First-principles data

According to r2SCAN with HSE06 band edges, Ni on In's site in AgBi2InS5 (Cmc21) has a (+1/0) thermodynamic transition level above the valence band edge of 0.09 eV, a (+1/0) thermodynamic transition level below the conduction band edge of 1.77 eV, a (0/-1) thermodynamic transition level above the valence band edge of 0.31 eV, a (0/-1) thermodynamic transition level below the conduction band edge of 1.55 eV, a (-1/-2) thermodynamic transition level above the valence band edge of 1.50 eV and a (-1/-2) thermodynamic transition level below the conduction band edge of 0.36 eV.

According to PBE0, CaCu2O2 (I41/amd) has a calculated smallest valence-to-conduction band separation at the same k-point of 3.48 eV, a mass density of 4.98 g cm⁻³ and a formation energy ΔEcp relative to the most competing phases of 44 meV per atom.

According to r2SCAN+rVV10 with HSE06 band edges, the point defect Te_i in Zn2TeSe (P-4m2) has an unpaired electron number in the q = +1 state of 1 and an unpaired electron number in the q = 0 state of 0.00.

According to r2SCAN, K7BaY2B15O30 (R32) has a single-crystal elastic constant C11 of 69.8 GPa, a single-crystal elastic constant C12 of 44.7 GPa, a single-crystal elastic constant C13 of 44.6 GPa, a single-crystal elastic constant C33 of 86.4 GPa, a single-crystal elastic constant C44 of 33.5 GPa and a single-crystal elastic constant C14 of 19.4 GPa.

According to r2SCAN+rVV10, C12H16Cl2N4O5 (P-1) has a hull distance of 156 meV per atom, a cohesive energy per atom of 4.72 eV atom⁻¹ and a mass density of 1.64 g cm⁻³.

At the HSE06 level, Mn2InO5 (Pbam) shows a calculated band gap of 2.83 eV.

According to PET-MAD-S 1.6 (machine-learned potential), Ba3Lu2O7 (I4/mmm) has a softest optical mode frequency at q = 0 (negative if unstable) of 57.37 cm⁻¹.

According to r2SCAN, W2Rh3Ir3 (Amm2) has an imaginary dielectric function ε2 (interband only) at 0.5 eV of 62, an imaginary dielectric function ε2 (interband only) at 0.75 eV of 47, an imaginary dielectric function ε2 (interband only) at 1 eV of 35, an imaginary dielectric function ε2 (interband only) at 1.25 eV of 33, an imaginary dielectric function ε2 (interband only) at 1.5 eV of 30 and an imaginary dielectric function ε2 (interband only) at 2 eV of 39.

At the r2SCAN level, Ba2AuIn3Al4 (P-4m2) shows a number of electrons in occupied 5p states per In atom of 2.5, a centroid of the occupied In 5p PDOS (EF = 0) of -2.79 eV, a number of electrons in occupied 3p states per Al atom of 2.3 and a centroid of the occupied Al 3p PDOS (EF = 0) of -2.89 eV.

At the r2SCAN level, the (010) surface plane of KMoO3 (Cmcm) shows a work function of 1.81 eV.

At the LDA level, KAgZrF6 (P312) shows an electron band mass of 0.69 m_0.

At the r2SCAN level, Sc2InN3 (P-3m1) (remark: without LO-TO splitting) shows a highest-frequency Γ mode without LO–TO splitting of 632 cm⁻¹.